Computed values

| Crystal | Symmetry | System | Functional | Remark | Result |
|---|---|---|---|---|---|
| Ba4PtAg | C2/c, monoclinic | - | r²SCAN+rVV10 | - | net spin moment (with spin-orbit coupling) 0.33 μB per formula unit |
| CaAg3F12 | R-3c, rhombohedral | - | DFT (r2SCAN) | - | net moment 0.06 μB per atom |
| Ag8GeS6 | Pna21, orthorhombic | - | r²SCAN+SOC | - | valence spin splitting 0.00 meV; valence spin splitting coefficient α 0.06 eV Å; conduction spin splitting 0.00 meV |
| RbHg(NO3)Br2 | P63/mmc, hexagonal | - | r²SCAN+rVV10 | - | mean electron mass 1.20 electron masses |
| BaAgSeF | P4/nmm, no. 129 | Nd-on-Ag substitution | DD-RSH-CAM | further charges may be stable; 4f levels left out | transition level above valence band (+2/+1) 2.53 eV; transition level below conduction band (+2/+1) 0.48 eV; transition level above valence band (+1/0) 2.67 eV; transition level below conduction band (+1/0) 0.35 eV |
| InO(NO3) | I-4 | - | r²SCAN+rVV10 | - | net moment 0.00 μB per atom |
| Sr2AuGa5 | Cmcm, orthorhombic | - | DFT (r2SCAN) | - | unscreened plasma energy of free electrons 3.46 eV; least unscreened plasma energy over polarisations 2.64 eV; lowest plasmon 12.31 eV; plasmonic quality −ε1/ε2 at 633 nm 0.10; sunlight absorbed by an opaque piece 38 %; daylight through a 10 nm film 21 % |
| MgRhAu | Cm | - | DFT (r2SCAN) | - | states at the Fermi level per eV per atom of its element (Rh 4d) 1.05; states at the Fermi level per eV per atom of its element (Au 5d) 0.14 |
| Nb2CSeS | P3m1, trigonal | - | r²SCAN+rVV10 | - | computed band gap 0.00 eV |
| aluminium antimonide (AlSb) | P63/mmc, hexagonal | - | TM | - | density of states within about 0.2 eV of the Fermi level 0.348 states/eV per atom; mean Fermi velocity 7.978 10⁵ m/s |
| PtAg5 | P-62m, hexagonal | - | EAM (force field) | - | lowest optical phonon at the zone centre (negative if imaginary) 66.50 cm⁻¹ |
| TlPdPaSe3 | Cmcm, orthorhombic | - | r²SCAN+rVV10 | - | energy above hull 0.0 meV/atom; cohesive energy 4.74 eV/atom; density 8.53 g/cm³; formation energy with spin-orbit coupling -1.097 eV/atom |
| ThSi2-type YSi2 | I41/amd | elements: metals | DFT (r2SCAN) | another defect is cheaper | energy of the cheapest swap of two unlike atoms 4.33 eV |
| HfMn4In | F-43m, cubic | - | r²SCAN+SOC | - | magnetic anisotropy constant -1.19 MJ/m³; magnetic anisotropy energy -0.18 meV per magnetic atom |
| AgCu3Ga2 | P3m1 | - | DFT (r2SCAN) | - | density of states within about 0.2 eV of the Fermi level 0.283 states/eV per atom; Drude plasma energy (mean over directions) 8.281 eV; Drude plasma energy (in the basal plane) 8.477 eV; Drude plasma energy (along c) 7.875 eV; resistivity times mean free path, ρλ (mean over directions) 8.161 10⁻¹⁶ Ω m²; resistivity times mean free path, ρλ (in the basal plane) 7.477 10⁻¹⁶ Ω m² |
| AgInZrS4 | Imma | at 300 K | DFT (r2SCAN) | - | lattice thermal conductivity within one 100 nm grain (a) 1.3 W/(m K); lattice thermal conductivity within one 100 nm grain (b) 0.88 W/(m K); lattice thermal conductivity within one 100 nm grain (c) 0.90 W/(m K) |